DFT results

tetragonal MoMnN in #109 | r2SCAN | net magnetic moment 0.00 μB/formula unit
BaScSi in P4/nmm | r2SCAN+rVV10 | total spin moment 0.8 μB/formula unit
rhombohedral HfCa4P2Se3 in #166 | r2SCAN+rVV10 | total spin moment 0.00 μB per formula unit
rhombohedral SnAl2Be2O7 in #155 | r2SCAN+rVV10 | total magnetic moment 0.00 μB/formula unit
Li8CuTa7O24 in P1 | r2SCAN (remark: the magnetic order is undecided) | total magnetic moment 2.0 μB/formula unit
Zr2FeRh in P4/mmm | r2SCAN (remark: other calculations of this phase find no net moment) | net magnetic moment 0.85 μB/formula unit
tetragonal Ni5Rb2Se5 in #87 | r2SCAN (remark: the magnetic order is undecided) | magnetic moment per formula unit 5.9 μB
tetragonal MgAg2GeS4 in #121 | r2SCAN | magnetic moment per formula unit 0.00 μB
monoclinic Be2Zn23S24 in #8 | r2SCAN | net magnetic moment 0.00 μB per formula unit
rhombohedral Ir3S8 in #148 | r2SCAN | magnetic moment per formula unit 0.00 μB
monoclinic In2KCsSb8 in #3 | r2SCAN+rVV10 | total spin moment 0.00 μB per formula unit
HgMo2Te2Se2 in P-3m1 | r2SCAN+rVV10 | total magnetic moment 0.00 μB/formula unit
orthorhombic NiFe4 in #69 | PBEsol | total spin moment per formula unit 10.56 μB
tetragonal terbium chromate(V) in #141 | r2SCAN+U (remark: 4f moments left out) | magnetic moment 1.00 μB per formula unit
Cs3SbTe4 in P-421c | r2SCAN | net magnetisation per formula unit 0.00 μB
LuZn4FeO7 in P63/mmc | PBE+U (remark: another spin order may be lower) | net moment 5.00 μB/formula unit